We ran r2SCAN on Ba2Rh5Ge4 (space group Fmmm) and found that its interband ε2 (0.5 eV) is 81, its interband ε2 (0.75 eV) is 34, its interband ε2 (1 eV) is 23, its interband ε2 (1.25 eV) is 25, its interband ε2 (1.5 eV) is 15 and its interband ε2 (2 eV) is 13.

We ran DD-r2SCANH with spin-orbit coupling on BiTiVO6 (space group P21212) and found that its calculated band gap is 3.90 eV.

We ran r2SCAN on Ni2RuRh3 (space group Fddd) and found that its states at the Fermi level per eV per atom of its element (Ni 3d) is 1.00, its states at the Fermi level per eV per atom of its element (Ru 4d) is 1.49 and its states at the Fermi level per eV per atom of its element (Rh 4d) is 1.04.

When C12H14F3NO4SSn (space group P-1) is calculated with r2SCAN+rVV10, the electrons per atom (filled shells, Sn 5p) is 1.2, the band centre from the valence band top (filled shells, Sn 5p) is -3.34 eV, the electrons per atom (filled shells, C 2p) is 2.7, the band centre from the valence band top (filled shells, C 2p) is -5.34 eV, the electrons per atom (filled shells, O 2p) is 4.8 and the band centre from the valence band top (filled shells, O 2p) is -4.49 eV.

We ran PBEsol on SnZrO3 (space group Amm2) and found that its median energy of the optical transitions is 5.952 eV.

We ran r2SCAN on La3Zn2Ga (space group Cmmm) and found that its states at the Fermi level per eV per atom of its element (La 5d) is 1.49, its states at the Fermi level per eV per atom of its element (La 4f) is 0.16, its states at the Fermi level per eV per atom of its element (Zn 3d) is 0.019, its states at the Fermi level per eV per atom of its element (Ga 4s) is 0.034 and its states at the Fermi level per eV per atom of its element (Ga 4p) is 0.90.

When Mg2ZrTiO6 (space group R3) is calculated with LDA, the calculated smallest direct gap is 3.527 eV.

We ran r2SCAN+rVV10 shifted to the HSE06 gap on TlSrO2Br (space group P21/m) and found that its refractive index at 589 nm (along b) is 1.85, its refractive index at 589 nm (perpendicular to the bc plane) is 1.89 and its refractive index at 589 nm (along c) is 2.02.

We ran r2SCAN on BaPdAl2 (space group Cmcm) and found that its reflectance (450 nm) is 37 %, its reflectance (550 nm) is 44 %, its reflectance (633 nm) is 48 % and its reflectance (650 nm) is 50 %.

When FeV(PO4)2F2 (space group P-1) (at 300 K) is calculated with r2SCAN+U, the lattice thermal conductivity within one 100 nm grain (a) is 5.2 W/(m K), the lattice thermal conductivity within one 100 nm grain (b) is 4.0 W/(m K) and the lattice thermal conductivity within one 100 nm grain (c) is 5.2 W/(m K).

When Sc2Ga3Sn3 (space group Pmmm) is calculated with r2SCAN, the elastic constant (C44) is 11.3 GPa, the elastic constant (C55) is 16.1 GPa and the elastic constant (C66) is 35.5 GPa.

We ran r2SCAN on Pd8Zn2Se (space group P4/mmm) and found that its interband ε2 (0.5 eV) is 60, its interband ε2 (0.75 eV) is 44, its interband ε2 (1 eV) is 44, its interband ε2 (1.25 eV) is 44, its interband ε2 (1.5 eV) is 37 and its interband ε2 (2 eV) is 20.

We ran r2SCAN with HSE06 band edges on C on O's site in SrMgP3O2N5 (space group P21/c) (site 4e at 0.21 0.09 0.13, in the growth that favours it most) and found that its formation energy with Fermi level in mid gap is 3.63 eV.

When the NiGeO3(0001) surface (space group R-3) is calculated with r2SCAN+U, the surface ionization energy is 5.76 eV.

When Ti2Fe5GaB2 (space group P4/mbm) is calculated with r2SCAN, the magnetisation is 0.56 T and the spin polarisation at Fermi level is -46 %.

We ran HSE03 on Mo2IrSi3 (space group P4/mmm) (+3% biaxial strain in the (110) plane) and found that its calculated band gap is 0.00 eV.

When La3AuSiS7 (space group P63) is calculated with r2SCAN, the nearest neighbours (Si–S) is 2.11 Å, the nearest neighbours (Au–S) is 2.43 Å and the nearest neighbours (La–S) is 2.92 Å.

When Sr2ZnSi2O7 (space group P-421m) (at 300 K) is calculated with r2SCAN, the lattice thermal conductivity within one 100 nm grain (a) is 1.8 W/(m K), the lattice thermal conductivity within one 100 nm grain (b) is 1.8 W/(m K) and the lattice thermal conductivity within one 100 nm grain (c) is 1.5 W/(m K).

We ran rev-vdW-DF2 on bismuthinite (bismuth trisulfide) (space group Pnma) (+1.5% biaxial strain in the (100) plane) and found that its calculated band gap is 1.19 eV. In the lab, unstrained Bi2S3 (orthorhombic, Pnma) shows a band gap of 1.3 eV.

We ran LDA on caesium hexafluorobromate (CsBrF6) (space group R-3m) (+0.75% biaxial strain in the (11-20) plane) and found that its energy relative to the unstrained cell is 0.242 meV/atom and its mean in-plane stress, positive in tension is 0.332 GPa.

When P63/m Si3N4(11-20) on P42/mnm TiO2(110) is calculated with r2SCAN+rVV10 with HSE06 band edges, the valence offset (film less substrate) is -0.36 eV and the conduction offset (film less substrate) is 2.05 eV.

We ran r2SCAN+rVV10 on Tl2TiI2Br4 (space group I4/mmm) and found that its formation energy is -1.07 eV/atom.

We ran r2SCAN on YCdZn (space group P-62m) and found that its interband ε2 (0.5 eV) is 46, its interband ε2 (0.75 eV) is 27, its interband ε2 (1 eV) is 24, its interband ε2 (1.25 eV) is 25, its interband ε2 (1.5 eV) is 23 and its interband ε2 (2 eV) is 23.

When La2CoHfO6 (space group P21/c) (at 600 K) is calculated with r2SCAN+U, the lattice thermal conductivity (a) is 2.3 W/(m K), the lattice thermal conductivity (b) is 1.9 W/(m K) and the lattice thermal conductivity (c) is 2.2 W/(m K).

We ran r2SCAN+U+rVV10 on the (011) surface of C4H8K2N4NiO10 (space group P21/c) (ending in 2 H over H) and found that its surface energy is 0.42 J/m2.

When TiNiZn2 (space group F-43m) is calculated with r2SCAN, the volume is 13.1 Å³/atom.

We ran PET-OMAD-S (machine-learned potential) on CuCdGaS3 (space group Cm) (+3% biaxial strain in the (001) plane, other dimensions held) and found that its energy relative to the unstrained cell is 16.97 meV/atom and its mean in-plane stress, positive in tension is 4.197 GPa.

We ran PBEsol+DMFT on Cr4Zn2CN (space group P-3m1) and found that its largest lasting moment of a d shell in the paramagnet is 0.731 μB, its largest instantaneous moment of a d shell is 2.186 μB and its mass enhancement of the quasiparticles is 1.579.

When sodium bromide (100) (Fm-3m) deposited on palladium diselenide (001) (Pbca) is calculated with r2SCAN+rVV10 with HSE06 band edges, the valence offset (film less substrate) is -1.98 eV.

We ran r2SCAN on Ni2GeTe (space group Pmmn) and found that its states at the Fermi level per eV per atom of its element (Ni 3d) is 0.52, its states at the Fermi level per eV per atom of its element (Ge 4s) is 0.077, its states at the Fermi level per eV per atom of its element (Ge 4p) is 0.31, its states at the Fermi level per eV per atom of its element (Te 5s) is 0.043 and its states at the Fermi level per eV per atom of its element (Te 5p) is 0.35.

When the point defect Cr(Mg) in Ca2MgAs2 (space group Cmc21) (in the growth that favours it most) is calculated with r2SCAN+rVV10 with HSE06 band edges, the formation energy with Fermi level in mid gap is 0.55 eV.

When GdRuO4 (space group C2/c) is calculated with r2SCAN, the Curie Weiss temperature is -55 K.